{"compound": "monoclinic Na2NiO2", "space_group": "No. 11", "method": "DFT (PBEsol)", "unit cell volume [Å³]": 120.4, "number of atoms in the cell": 10, "volume per atom [Å³]": 12.04}
{"compound": "monoclinic BaW2O6", "space_group": "No. 12", "method": "HISS+SOC", "unit-cell volume (18 atoms) [Å³]": 268.6}
{"compound": "monoclinic AgMn2SnCl8", "space_group": "No. 10", "method": "r2SCAN+U", "cell volume V [Å³]": 291.7, "number of formula units Z": 1, "volume per atom [Å³]": 24.31}
{"compound": "CaMg4O5", "space_group": "C2/m", "method": "DFT (r2SCAN)", "volume of the conventional unit cell [Å³]": 204.8, "number of formula units Z": 2}
{"compound": "tetragonal FePd2Au", "space_group": "No. 123", "method": "DFT (r2SCAN)", "remark": "doubtful: it relaxed to a cell whose proportions differ from the given one's by over 8%", "cell volume (4 atoms) [Å³]": 60.42}
{"compound": "GeS", "space_group": "Imma", "method": "rev-vdW-DF2", "cell volume [Å³]": 212.5, "number of formula units Z": 4}
{"compound": "trigonal InAlNSb", "space_group": "No. 156", "method": "DFT (r2SCAN)", "cell volume (Z = 1) [Å³]": 86.26, "volume per atom [Å³]": 21.56}
{"compound": "RbUO3F", "space_group": "P21/m", "method": "DFT (r2SCAN)", "cell volume V [Å³]": 200.2, "number of atoms in the cell": 12, "volume per atom [Å³]": 16.68}
{"compound": "TiSb4", "space_group": "Ibam", "method": "DFT-LDA", "unit-cell volume [Å³]": 484.2, "number of atoms in the cell": 20}
{"compound": "Ru2RhNiAl4", "space_group": "P4mm", "method": "hybrid DFT (HSE06)", "volume of the unit cell (Z = 1) [Å³]": 102.6, "volume per atom [Å³]": 12.83}
{"compound": "Zr4CuAu3AlGa3", "space_group": "R3m", "method": "DFT (PBEsol)", "unit cell volume (hexagonal axes, Z = 3) [Å³]": 701.4}
{"compound": "orthorhombic Sn2MgO3", "space_group": "No. 31", "method": "r2SCAN+D3(BJ)", "volume of the conventional unit cell (Z = 2) [Å³]": 221.6}
{"compound": "orthorhombic ZrV2N4", "space_group": "No. 63", "method": "DFT (r2SCAN)", "unit-cell volume [Å³]": 270.8, "number of formula units Z": 4}
{"compound": "CO2", "space_group": "P6222", "method": "SevenNet-0 (machine-learned potential)", "cell volume V [Å³]": 74.70, "number of formula units Z": 3}
{"compound": "hexagonal Li5CuN2", "space_group": "No. 191", "method": "DFT (PBE)", "volume of the unit cell (8 atoms) [Å³]": 88.00, "volume per atom [Å³]": 11.00}
{"compound": "rhombohedral Ba3PtAu2As3", "space_group": "No. 155", "method": "hybrid DFT (HSE06)", "cell volume (hexagonal axes, Z = 3) [Å³]": 731.1, "volume per atom [Å³]": 27.08}